{"formula": "MnN", "sg": "P6₃/mmc", "xc": "PBE", "remark": "not the ground state", "unit-cell volume (Z = 2) [Å³]": 33.69}
{"formula": "CaLaMgTaO6", "sg": "Pc", "xc": "r2SCAN", "unit-cell volume [Å³]": 246.0, "number of atoms in the cell": 20}
{"formula": "Cr₂F₅", "sg": "C2/c", "xc": "r2SCAN+rVV10", "unit-cell volume [Å³]": 347.5, "number of formula units Z": 4}
{"formula": "Rh2TlGa", "sg": "P63/mmc", "xc": "r2SCAN", "unit-cell volume [Å³]": 135.1, "number of atoms in the cell": 8}
{"formula": "Ta4AuC2As", "sg": "P-6m2", "xc": "LDA", "unit-cell volume (8 atoms) [Å³]": 111.7}
{"formula": "Ta7Fe6", "sg": "R-3m", "xc": "r2SCAN", "unit-cell volume (hexagonal axes) [Å³]": 578.4, "number of atoms in the cell": 39, "volume per atom [Å³]": 14.83}
{"formula": "rocksalt CdS", "sg": "Fm-3m", "xc": "WC", "unit-cell volume [Å³]": 157.1, "number of formula units Z": 4}
{"formula": "MgCdSSe", "sg": "P3m1", "xc": "PET-MAD-S 1.6 (machine-learned potential)", "unit-cell volume [Å³]": 102.9, "number of atoms in the cell": 4}
{"formula": "Bi12VO20", "sg": "I23", "xc": "r2SCAN+U", "unit-cell volume (66 atoms) [Å³]": 1078}
{"formula": "B6N5As", "sg": "R32", "xc": "rVV10", "unit-cell volume (hexagonal axes) [Å³]": 391.6, "number of atoms in the cell": 36, "volume per atom [Å³]": 10.88}
{"formula": "In₂Cu₄TiSc", "sg": "P4/mmm", "xc": "AM05", "unit-cell volume [Å³]": 121.5, "number of formula units Z": 1, "volume per atom [Å³]": 15.19}
{"formula": "AlTaO4", "sg": "Cmc21", "xc": "r2SCAN", "unit-cell volume (24 atoms) [Å³]": 284.7}
{"formula": "AlZn₆AgBa₂", "sg": "C2/m", "xc": "r2SCAN", "unit-cell volume [Å³]": 463.0, "number of formula units Z": 2, "volume per atom [Å³]": 23.15}
{"formula": "Mg₁₅CaTe₈S₈", "sg": "C2", "xc": "HSEsol", "unit-cell volume (64 atoms) [Å³]": 1764}
{"formula": "ordered KAg₄Te₁.₅Se₁.₅", "sg": "Pmm2", "xc": "PBEsol", "unit-cell volume [Å³]": 391.0, "number of atoms in the cell": 16}
{"formula": "LiBiI4", "sg": "Imma", "xc": "PET-OMat-S (machine-learned potential)", "unit-cell volume [Å³]": 979.2, "number of formula units Z": 4, "volume per atom [Å³]": 40.80}